Computed values

At the LAK level, orthorhombic barium chromate(VI) (BaCrO4) (Pnma) shows a unit cell volume of 376.1 Å³, a number of atoms in the cell of 24 and a volume per atom of 15.67 Å³. At the DFT (r2SCAN) level, C15 Ni2Hf shows a unit cell volume of 322.4 Å³ and a number of atoms in the cell of 24. At the r2SCAN+rVV10 level, triclinic Re3S4Br (P-1) shows a unit cell volume of 343.8 Å³ and a number of atoms in the cell of 16. At the DFT (LDA) level, orthorhombic MoTiN (Pmn21) shows a unit cell volume of 69.72 Å³, a number of formula units Z of 2 and a volume per atom of 11.62 Å³. At the r2SCAN+D4 level, monoclinic niobium(V) bromide (NbBr5) (C2/m) shows a unit cell volume (Z = 4) of 772.6 Å³. At the DFT-PBEsol level, trigonal RuMo3N4 (P-3m1) shows a unit cell volume of 78.16 Å³ and a number of atoms in the cell of 8. At the DFT-PBEsol level, orthorhombic NiMo (Pmma) shows a unit cell volume (Z = 2) of 50.84 Å³. According to DFT-PBE, FeB-type thorium monosilicide has a unit cell volume (Z = 4) of 194.2 Å³ and a volume per atom of 24.27 Å³. According to DFT (r2SCAN), hexagonal Ni3Co (P63/mmc) has a unit cell volume (Z = 2) of 84.72 Å³ and a volume per atom of 10.59 Å³. According to r2SCAN+rVV10, Th3P4-type Th3Sb4 has a unit cell volume of 836.6 Å³, a number of formula units Z of 4 and a volume per atom of 29.88 Å³. According to DFT-PBEsol, tetragonal Ag2RbCsS2 (P4mm) has a unit cell volume of 154.5 Å³ and a number of formula units Z of 1. According to DFT (r2SCAN), tetragonal Fe6WMoSi4 (I4/mmm) has a unit cell volume (24 atoms) of 265.2 Å³. According to MS-PBEl, tetragonal Al3W8C (P422) has a unit cell volume (12 atoms) of 171.9 Å³. At the MACE-MPA-0 (machine-learned potential) level, monoclinic Nb3CN2 (P21) shows a unit cell volume (Z = 2) of 131.8 Å³ and a volume per atom of 10.98 Å³. At the DFT-PBE level, hexagonal Nb2Hf2C2Te3 (P-6m2) shows a unit cell volume (Z = 1) of 186.5 Å³ and a volume per atom of 20.72 Å³. According to optB86b-vdW, orthorhombic antimony selenide bromide (SbSeBr) (Pnma) has a unit cell volume (12 atoms) of 345.1 Å³. At the DFT (r2SCAN) level, Eu6UO12 (R-3) shows a unit cell volume (hexagonal axes) of 847.6 Å³ and a number of formula units Z of 3. At the PBE+D3(BJ) level, orthorhombic silicon(IV) sulfide (Ibam) shows a unit cell volume (12 atoms) of 284.5 Å³. At the r2SCAN+SOC level, Cs2HgBr (Cmcm) shows a unit cell volume (Z = 4) of 806.9 Å³. At the r2SCAN+U level, CuFeO3 (Pmma) shows a unit cell volume of 108.4 Å³ and a number of atoms in the cell of 10. At the DFT (r2SCAN) level, hexagonal Ti2Zr3Ge3 (P63/mcm) shows a unit cell volume (16 atoms) of 290.2 Å³. According to DFT-PBEsol, orthorhombic indium monoantimonide (InSb) (Pmna) has a unit cell volume of 436.5 Å³ and a number of atoms in the cell of 16. According to DFT-PBEsol, hexagonal Sc3C (P63/mcm) has a unit cell volume of 159.0 Å³ and a number of atoms in the cell of 8. At the MACE-MPA-0 (machine-learned potential) level, HfTi2FeOs2Al6 (Imm2) shows a unit cell volume (24 atoms) of 356.9 Å³.